DFT results

PBE+D3(BJ) gives Ga$_{8}$SeS$_{7}$ (space group P3m1) a cell volume V (16 atoms) of 349.4 Å³ and a volume per atom of 21.84 Å³.
revTPSS gives MgZrZn$_{2}$ (space group Fm-3m) a cell volume V (16 atoms) of 268.4 Å³.
PET-OMAD-S (machine-learned potential) gives Al$_{6}$PAs$_{4}$Sb (space group Pmm2) a cell volume V of 280.8 Å³ and a number of atoms in the cell of 12.
r²SCAN+rVV10 predicts that YC$_{6}$Te$_{2}$ (space group P-3m1) has a cell volume V (Z = 1) of 168.1 Å³.
HSEsol predicts that InNbO$_{3}$ (space group R-3) has a cell volume V (hexagonal axes, 30 atoms) of 515.4 Å³ and a volume per atom of 17.18 Å³.
RPBE predicts that Ti$_{2}$SiGe (space group C2/m) has a cell volume V of 127.6 Å³, a number of formula units Z of 2 and a volume per atom of 15.96 Å³.
SevenNet-0+D3(BJ) (machine-learned potential) predicts that YCuO$_{2}$ (space group C2/m) has a cell volume V (Z = 2) of 123.2 Å³.
GGA-PBEsol predicts that Pt$_{6}$Li$_{6}$Zn$_{2}$SnGe (space group Fmm2) has a cell volume V of 927.8 Å³ and a number of formula units Z of 4.
r²SCAN gives Cd4MgZn3Se3Te5 (space group Pm) a cell volume V of 478.7 Å³ and a number of atoms in the cell of 16.
r²SCAN gives Ti9Zn3CN2 (space group P-3m1) a cell volume V of 207.8 Å³ and a number of formula units Z of 1.
r²SCAN+rVV10 predicts that VMoS4F (space group P-1) has a cell volume V (56 atoms) of 1024 Å³.
r²SCAN gives cubic calcium titanium oxide a cell volume V of 57.51 Å³ and a number of atoms in the cell of 5.
PET-MAD-S 1.6 (machine-learned potential) predicts that LaIrSi$_{3}$ (space group I4mm) has a cell volume V (Z = 2) of 180.7 Å³.
GGA-PBEsol gives RhPtNiAl$_{3}$ (space group P4mm) a cell volume V of 78.46 Å³ and a number of atoms in the cell of 6.
r²SCAN predicts that Ga$_{8}$Al$_{4}$AsPSb$_{10}$ (space group Cm) has a cell volume V (Z = 2) of 1336 Å³.
r²SCAN gives In$_{2}$W$_{2}$O$_{5}$ (space group P2$_{1}$/c) a cell volume V of 1071 Å³ and a number of atoms in the cell of 72.